At the r2SCAN meta-GGA level, Ga3 Mg3 Ni1 [P-62m, No. 189] shows a unit cell volume of 126.1 Å³, a number of atoms in the cell of 7 and a volume per atom of 18.02 Å³.

At the r2SCAN meta-GGA level, Mg1 O3 Sn1 [Cmcm, No. 63] shows a unit-cell volume of 216.3 Å³ and a number of formula units Z of 4.

According to SevenNet-l3i5 (machine-learned potential), hexagonal Co2Ge has a volume of the unit cell of 69.59 Å³ and a number of atoms in the cell of 6.

At the r2SCAN meta-GGA level, Au5 Ba7 [C2/m, No. 12] shows a unit cell volume of 977.0 Å³, a number of atoms in the cell of 24 and a volume per atom of 40.71 Å³.

At the r2SCAN meta-GGA level, CaIn5 [Cmmm] shows a cell volume V (Z = 2) of 312.7 Å³.

According to r2SCAN+SOC, Cd1 La5 S8 [I-4, No. 82] has a cell volume (Z = 2) of 671.3 Å³.

At the optPBE-vdW level, Nb1 Pd1 Ti1 Zr1 [Cmm2, No. 35] shows a unit cell volume of 145.1 Å³, a number of atoms in the cell of 8 and a volume per atom of 18.13 Å³.

At the r2SCAN meta-GGA level, Ti2Cd [P63/mmc] shows a volume of the unit cell (6 atoms) of 110.8 Å³.

At the r2SCAN meta-GGA level, Sr2Mg5In3 [Ibam] shows a unit cell volume of 1134 Å³, a number of atoms in the cell of 40 and a volume per atom of 28.34 Å³.

At the PET-OMat-S (machine-learned potential) level, C4 Co1 Li1 O4 [I-4m2, No. 119] shows a unit-cell volume (20 atoms) of 278.8 Å³.

According to r2SCAN meta-GGA, Co2 Ge4 Sc1 [Pnma, No. 62] has a unit cell volume of 409.6 Å³ and a number of formula units Z of 4.

At the r2SCAN meta-GGA level, In3 Ni7 [C2/m, No. 12] shows a unit-cell volume (20 atoms) of 262.4 Å³ and a volume per atom of 13.12 Å³.

At the r2SCAN meta-GGA level, Al4 Co2 Pd1 [Imm2, No. 44] shows a cell volume V (Z = 2) of 184.4 Å³ and a volume per atom of 13.17 Å³.

According to PBE0, O2 Sb2 Se1 [I4/mmm, No. 139] has a cell volume of 166.0 Å³ and a number of formula units Z of 2.

According to DFT (PBEsol), Cu6TaVSe8 [P-4m2] has a conventional cell volume (Z = 1) of 342.4 Å³ and a volume per atom of 21.40 Å³.

At the r2SCAN meta-GGA level, F4 Pd1 Rb1 [C2/c, No. 15] shows a cell volume V (Z = 4) of 383.3 Å³.

According to SevenNet-l3i5 (machine-learned potential), Ga5AlN5Sb [Cm] has a cell volume V of 355.0 Å³ and a number of atoms in the cell of 24.

At the MACE-MPA-0 (machine-learned potential) level, Mn1 Mo2 V6 [C2/m, No. 12] shows a unit cell volume (18 atoms) of 245.2 Å³.

According to MACE-MPA-0 (machine-learned potential), C4 Nb2 Ta1 V1 [R3m, No. 160] has a volume of the unit cell (hexagonal axes, Z = 3) of 259.5 Å³.

At the r2SCAN meta-GGA level, Li2MnSiS4 [I-4] shows a cell volume V (16 atoms) of 320.5 Å³.

According to DFT (PBEsol), Ag1 Al1 Sr2 [C2, No. 5] has a conventional cell volume (8 atoms) of 252.1 Å³.

According to rVV10, C6H4S4 [P21/c, No. 14] has a cell volume of 760.2 Å³, a number of atoms in the cell of 56 and a volume per atom of 13.58 Å³.

According to PET-OMat-S (machine-learned potential), Fe3 Te4 [C2/m, No. 12] (remark: not the ground state) has a unit cell volume of 279.3 Å³, a number of formula units Z of 2 and a volume per atom of 19.95 Å³.

According to DFT (PBEsol), Co2 Si1 [P63/mmc, No. 194] has a volume of the conventional unit cell (6 atoms) of 62.45 Å³.

At the PBEsol+U level, Mg1 O3 Zn2 [I-4m2, No. 119] shows a cell volume V of 136.7 Å³ and a number of atoms in the cell of 12.

At the DFT (PBEsol) level, As2 Co1 Pd7 [I4/mmm, No. 139] shows a cell volume of 306.4 Å³ and a number of atoms in the cell of 20.

According to rev-vdW-DF2, Al1 In1 Mn2 [P4/mmm, No. 123] has a conventional cell volume (4 atoms) of 58.67 Å³.

At the r2SCAN meta-GGA level, Al3 Co3 Si1 [R-3m, No. 166] shows a cell volume V (hexagonal axes, Z = 3) of 260.8 Å³.

According to r2SCAN meta-GGA, Ti2Nb2C3 [C2/m] has a unit cell volume (Z = 2) of 168.7 Å³.

According to HSE06 hybrid DFT, Cs1 H3 [P4/mmm, No. 123] has a unit cell volume of 77.16 Å³ and a number of atoms in the cell of 4.

According to PET-OMat-S (machine-learned potential), Si2 Ti1 Zr1 [Pmmn, No. 59] has a volume of the conventional unit cell of 133.9 Å³ and a number of formula units Z of 2.

At the r2SCAN meta-GGA level, Ga1 Na1 Ni2 [P63/mmc, No. 194] shows a volume of the conventional unit cell (8 atoms) of 146.2 Å³.